First-principles data

Rb2Na3TlO4 (P21/m) by r2SCAN => calculated band-gap energy 1.85 eV
BaAgAuTe2 (No. 62) by r²SCAN+rVV10 => bulk modulus B_0 44 GPa